Calculated properties

* Fe3Co in Cmmm: DFT-PBE cell volume V 92.01 Å³, number of formula units Z 2
* Rb2BaI4 in I-42d: DFT (r2SCAN) cell volume V 1260 Å³, number of atoms in the cell 28